Computed values

compound	symmetry	theory	result
TaRh2B4	Immm	HSE06	unit-cell volume 131.0 Å³; number of atoms in the cell 14
orthorhombic Ge2 Ni2 Pt4 Si1	Amm2, #38	PET-OMat-S (machine-learned potential)	unit-cell volume (18 atoms) 261.1 Å³